| compound | symmetry | observed | functional | mean linear thermal expansion coefficient at 300 K from r2SCAN [ppm/K] | mean αL (r²SCAN, 300–1000 K) [ppm/K] | Grüneisen γ (300 K, r²SCAN) | isochoric temperature derivative of pressure at 300 K from r2SCAN [MPa/K] |
|---|---|---|---|---|---|---|---|
| Al₆Ca₃LiO₁₂ | R3m, no. 160 | - | r2SCAN, quasi-harmonic to first order | 3.8 | 5.8 | 0.31 | 0.53 |
| orthorhombic LaScO3 | Pnma | - | r2SCAN, quasi-harmonic to first order | 7.6 | 8.8 | 1.48 | 3.74 |
| Ni19Ge12 | C2 | - | r2SCAN, quasi-harmonic to first order | 12.4 | 13.1 | 1.98 | 6.28 |
| aluminum nitride | F4̄3m, no. 216 | AlN (P63mc): linear thermal expansion coefficient 4.3 10⁻⁶/K (ceramic, 298 to 673 K, 99.8% pure) | r2SCAN+rVV10, quasi-harmonic to first order | 3.1 | 4.9 | 0.80 | 1.90 |